Computed values

With r²SCAN with HSE06 band edges, we obtain for a H<sub>i</sub> center in CaGa<sub>2</sub>As<sub>2</sub> [R-3m] (in the growth that favours it most) a ΔE<sub>f</sub>(q = +1) with the Fermi energy at the VBM of 2.18 eV, a ΔE<sub>f</sub>(q = 0) with the Fermi energy at the VBM of 1.49 eV and a ΔE<sub>f</sub>(q = -1) with the Fermi energy at the VBM of 1.50 eV.
Calculations on a V<sub>Se</sub> center in AgCuCdSnSe<sub>4</sub> [I-4] (in the growth that favours it most) with r²SCAN+rVV10 with HSE06 band edges (remark: further charges may be stable) yield a ΔE<sub>f</sub>(q = +2) with the Fermi energy at the VBM of 2.28 eV and a ΔE<sub>f</sub>(q = 0) with the Fermi energy at the VBM of 1.68 eV.
With r²SCAN with HSE06 band edges, we obtain for a P<sub>i</sub> center in β-Ga<sub>2</sub>O<sub>3</sub> [C2/m] (in the growth that favours it most) a ΔE<sub>f</sub>(q = +5) with the Fermi energy at the VBM of -9.49 eV, a ΔE<sub>f</sub>(q = +3) with the Fermi energy at the VBM of -4.22 eV, a ΔE<sub>f</sub>(q = +1) with the Fermi energy at the VBM of 2.03 eV and a ΔE<sub>f</sub>(q = 0) with the Fermi energy at the VBM of 5.92 eV.
With r²SCAN with HSE06 band edges, we obtain for a V<sub>O</sub> center in thoreaulite (SnTa<sub>2</sub>O<sub>6</sub>) (site 8f at 0.07 0.08 0.59, in the growth that favours it most) (remark: further charges may be stable) a ΔE<sub>f</sub>(q = +2) with the Fermi energy at the VBM of -1.07 eV, a ΔE<sub>f</sub>(q = +1) with the Fermi energy at the VBM of 0.69 eV and a ΔE<sub>f</sub>(q = 0) with the Fermi energy at the VBM of 2.54 eV.
Calculations on a V<sub>Ba</sub> center in Ba<sub>2</sub>YTaO<sub>6</sub> [I4/m] (in the growth that favours it most) with r²SCAN with HSE06 band edges (remark: further charges may be stable) yield a ΔE<sub>f</sub>(q = +2) with the Fermi energy at the VBM of 3.02 eV, a ΔE<sub>f</sub>(q = 0) with the Fermi energy at the VBM of 3.94 eV, a ΔE<sub>f</sub>(q = -1) with the Fermi energy at the VBM of 4.29 eV and a ΔE<sub>f</sub>(q = -2) with the Fermi energy at the VBM of 5.20 eV.
Calculations on a V<sub>Se</sub> center in Ga<sub>5</sub>P<sub>3</sub>Se<sub>3</sub> [Pmm2] (site 1b at 0 0.5 0.26, in the growth that favours it most) with r²SCAN with HSE06 band edges yield a ΔE<sub>f</sub>(q = +2) with the Fermi energy at the VBM of 1.43 eV, a ΔE<sub>f</sub>(q = +1) with the Fermi energy at the VBM of 1.60 eV, a ΔE<sub>f</sub>(q = 0) with the Fermi energy at the VBM of 1.26 eV, a ΔE<sub>f</sub>(q = -1) with the Fermi energy at the VBM of 2.23 eV and a ΔE<sub>f</sub>(q = -2) with the Fermi energy at the VBM of 3.66 eV.
With r²SCAN with HSE06 band edges, we obtain for a V<sub>F</sub> center in scheelite-type SrZnF<sub>4</sub> (in the growth that favours it most) (remark: further charges may be stable) a ΔE<sub>f</sub>(q = +1) with the Fermi energy at the VBM of -4.03 eV, a ΔE<sub>f</sub>(q = 0) with the Fermi energy at the VBM of 1.93 eV and a ΔE<sub>f</sub>(q = -1) with the Fermi energy at the VBM of 7.86 eV.
With r²SCAN with HSE06 band edges, we obtain for a V<sub>F</sub> center in NaAgZnF<sub>4</sub> [Imma] (site 8i at 0.23 0.25 0.04, in the growth that favours it most) a ΔE<sub>f</sub>(q = +1) with the Fermi energy at the VBM of -0.26 eV, a ΔE<sub>f</sub>(q = 0) with the Fermi energy at the VBM of 2.85 eV and a ΔE<sub>f</sub>(q = -1) with the Fermi energy at the VBM of 5.42 eV.
Calculations on a P<sub>Si</sub> center in forsterite (Mg<sub>2</sub>SiO<sub>4</sub>) (in the growth that favours it most) with r²SCAN with HSE06 band edges yield a ΔE<sub>f</sub>(q = +1) with the Fermi energy at the VBM of -3.76 eV and a ΔE<sub>f</sub>(q = -1) with the Fermi energy at the VBM of 7.73 eV.
Calculations on interstitial S in Ca2Sb2S5 [P21/c] (in the growth that favours it most) with r²SCAN+rVV10 with HSE06 band edges (remark: further charges may be stable) yield a ΔE<sub>f</sub>(q = +2) with the Fermi energy at the VBM of 0.12 eV, a ΔE<sub>f</sub>(q = +1) with the Fermi energy at the VBM of 0.68 eV and a ΔE<sub>f</sub>(q = -2) with the Fermi energy at the VBM of 3.18 eV.
Calculations on Y on Ba's site in BaY2Te4 [Pnma] (in the growth that favours it most) with r²SCAN+rVV10 with HSE06 band edges yield a ΔE<sub>f</sub>(q = +1) with the Fermi energy at the VBM of -0.51 eV and a ΔE<sub>f</sub>(q = 0) with the Fermi energy at the VBM of 0.88 eV.
Calculations on a V<sub>Cu</sub> center in stannite Cu<sub>2</sub>ZnSiS<sub>4</sub> [I-42m] (in the growth that favours it most) with r²SCAN with HSE06 band edges yield a ΔE<sub>f</sub>(q = 0) with the Fermi energy at the VBM of 0.92 eV and a ΔE<sub>f</sub>(q = -1) with the Fermi energy at the VBM of 1.07 eV.